Within HSEsol, orthorhombic Sr3Mg2Al9 (Immm) is found to have a total spin moment per formula unit of 0.00 μB.
Within PBEsol, Fe2Co2PdPtMnNi (R3m) (remark: another spin order may be lower) is found to have a total spin moment per formula unit of 13.97 μB.
Within HISS, monoclinic Mn3IrRhSe8 (Cm) (remark: not the ground state) is found to have a total spin moment per formula unit of 11.00 μB.
monoclinic Ac2BeO4 (P2_1/c) was studied in HSE06, where its total spin moment per formula unit equals 0.00 μB.
K6Au2HgO2 (Fd-3m) was studied in r²SCAN+rVV10, where its total spin moment per formula unit equals 0.00 μB.
monoclinic Li3UF6 (C2/m) was studied in r²SCAN+U (remark: the magnetic order is undecided), where its total spin moment per formula unit equals 3.0 μB.
Sr5Nb16O32 (C2) was studied in r2SCAN, where its total spin moment per formula unit equals 0.00 μB.
Within r2SCAN, cryolite-type Na3CuF6 (remark: the magnetic order is undecided) is found to have a total spin moment per formula unit of 2.0 μB.
cubic MnNiPtAl (F-43m) was studied in PBEsol, where its total spin moment per formula unit equals 4.13 μB.
tetragonal LiMnPO4 (I-4) was studied in PW91 (remark: other calculations of this phase find no net moment), where its total spin moment per formula unit equals 5.00 μB.
Within PBEsol, orthorhombic Fe3Rh4In (Pmmm) (remark: another spin order may be lower) is found to have a total spin moment per formula unit of 12.57 μB.
Within r2SCAN, orthorhombic CeNd2Os2 (Immm) (remark: 4f moments left out) is found to have a total spin moment per formula unit of 0.00 μB.
Within r2SCAN, tetragonal KBa2O(PO4) (I4/mcm) is found to have a total spin moment per formula unit of 0.00 μB.
Within r2SCAN, trigonal Fe7GaAl4 (P-3m1) is found to have a total spin moment per formula unit of 16.69 μB.
monoclinic CaMn3Al9 (C2/m) was studied in r2SCAN, where its total spin moment per formula unit equals 0.00 μB.
tetragonal K2LiAlSb2 (P-4m2) was studied in PBE, where its total spin moment per formula unit equals 0.00 μB.
MoSi2N4 (P63/mmc) was studied in HSE06, where its total spin moment per formula unit equals 0.00 μB.
triclinic Ag2CuSbO4 (P1) was studied in r2SCAN, where its total spin moment per formula unit equals 0.00 μB.
Within r2SCAN, orthorhombic WRe2Fe2CoP3 (Pnma) is found to have a total spin moment per formula unit of 0.00 μB.
Within r2SCAN, tetragonal Mg2Co2Si (P4/mbm) is found to have a total spin moment per formula unit of 0.00 μB.
rhombohedral Na2Au3TlAs2 (R-3m) was studied in r2SCAN, where its total spin moment per formula unit equals 0.00 μB.
half-Heusler MnPtSb was studied in r2SCAN, where its total spin moment per formula unit equals 4.16 μB.
Within HSE06+D3, orthorhombic Cd6(SH)S5Cl (Pmc2_1) is found to have a total spin moment per formula unit of 0.00 μB.
Within r²SCAN+rVV10, Cs4BaCl6 (R-3c) is found to have a total spin moment per formula unit of 0.00 μB.
monoclinic Tb5Te6 (C2/m) was studied in r²SCAN+rVV10 (remark: 4f moments left out), where its total spin moment per formula unit equals 0.00 μB.
monoclinic NpF4 (C2) was studied in r2SCAN, where its total spin moment per formula unit equals 0.00 μB.
KCr3Si2O9 (Cmcm) was studied in r2SCAN, where its total spin moment per formula unit equals 0.00 μB.
Within r2SCAN, Y2CoSn6 (Cmmm) is found to have a total spin moment per formula unit of 0.00 μB.
tetragonal ZrMn2Zn3 (P4/mmm) was studied in LDA, where its total spin moment per formula unit equals 0.00 μB.
Within r2SCAN, monoclinic Ga4SnO8 (C2/m) is found to have a total spin moment per formula unit of 0.00 μB.
triclinic TlInSi2Se6 (P1) was studied in r²SCAN+rVV10, where its total spin moment per formula unit equals 0.00 μB.
rhombohedral KIF2 (R-3m) was studied in PBE, where its total spin moment per formula unit equals 0.00 μB.